First-principles data

| Compound | Symmetry | Functional | Remark | Result |
|---|---|---|---|---|
| PbSnS2 | P21/c | r2SCAN+rVV10 | - | unit cell volume (16 atoms) 405.8 Å³ |
| GaLuO3 | Cmcm | hybrid DFT (HSE06) | - | cell volume V 210.4 Å³; number of atoms in the cell 20 |
| Mg6SeS2Te3 | P-62m | DFT (LDA) | - | conventional cell volume (Z = 1) 262.5 Å³ |
| boron sulfide | Cmc21 | SevenNet-0 (machine-learned potential) | - | volume of the unit cell 308.8 Å³; number of atoms in the cell 20 |
| silicon diselenide | P21/c | r2SCAN+rVV10 | - | conventional cell volume (Z = 4) 319.0 Å³ |
| Ti4Ta2C4As3 | P-6m2 | DFT (r2SCAN) | - | cell volume 184.7 Å³; number of formula units Z 1 |
| Ru2Ni3Cu2 | R3m | DFT (r2SCAN) | doubtful | cell volume V (hexagonal axes) 250.2 Å³; number of formula units Z 3 |
| chromium(II) sulfide | C2/c | vdW-DF2 | - | unit cell volume (Z = 4) 149.5 Å³ |